First-principles data

PET-OMat, by thermodynamic integration predicts that W6Co16Si7 in Fm-3m has a m.p. (universal ML force field) of 1540 K, a heat of fusion by a universal potential of 632 kJ/mol and a volume change on melting (universal potential) of 4.8 %.
PET-MAD, by thermodynamic integration predicts that ZrPdAl in P6̄2c has a m.p. (universal ML force field) of 1484 K, a heat of fusion by a universal potential of 64.2 kJ/mol and a volume change on melting (universal potential) of 2.7 %.
PET-OMat, by thermodynamic integration gives VFe₃ in P4/mmm a m.p. (universal ML force field) of 1337 K, a heat of fusion by a universal potential of 68.0 kJ/mol and a volume change on melting (universal potential) of 2.3 %.
PET-OMat, by thermodynamic integration predicts that Hf₂PtAl₃ in P6₃/mmc has a m.p. (universal ML force field) of 1577 K, a heat of fusion by a universal potential of 157.2 kJ/mol and a volume change on melting (universal potential) of 8.5 %.
PET-MAD, by thermodynamic integration predicts that rock-salt titanium nitride (TiN) in Fm3̄m has a m.p. (universal ML force field) of 3965 K, a heat of fusion by a universal potential of 128.8 kJ/mol and a volume change on melting (universal potential) of 24.3 %. In the lab, it shows a melting point of 3173 K (cubic).
PET-MAD, by thermodynamic integration gives Zr₅Sn₃B in P6₃/mcm a m.p. (universal ML force field) of 2447 K, a heat of fusion by a universal potential of 438.3 kJ/mol and a volume change on melting (universal potential) of 9.2 %.
PET-MAD, by thermodynamic integration gives Zr₃Rh₄Ge₄ in Immm a m.p. (universal ML force field) of 1631 K, a heat of fusion by a universal potential of 300 kJ/mol and a volume change on melting (universal potential) of 5.5 %.
PET-MAD, by thermodynamic integration predicts that HfGa2-type TiAl₂ has a m.p. (universal ML force field) of 1834 K, a heat of fusion by a universal potential of 88.2 kJ/mol and a volume change on melting (universal potential) of 7.8 %.
PET-MAD, by thermodynamic integration gives MgCuSn in F4̄3m a m.p. (universal ML force field) of 901 K, a heat of fusion by a universal potential of 58.8 kJ/mol and a volume change on melting (universal potential) of 2.8 %.
PET-OMat, by thermodynamic integration predicts that Y3Sn in I-4 has a m.p. (universal ML force field) of 1045 K, a heat of fusion by a universal potential of 26.0 kJ/mol and a volume change on melting (universal potential) of -0.2 %.
PET-MAD, by thermodynamic integration gives Na3AlF6 in P21/c a m.p. (universal ML force field) of 1335 K, a heat of fusion by a universal potential of 117 kJ/mol and a volume change on melting (universal potential) of 21.4 %. As measured, it has a melting point of 1000 °C.
PET-MAD, by thermodynamic integration gives Y₂Pt₃Si₂ in Pbam a m.p. (universal ML force field) of 1431 K, a heat of fusion by a universal potential of 131.6 kJ/mol and a volume change on melting (universal potential) of 8.5 %.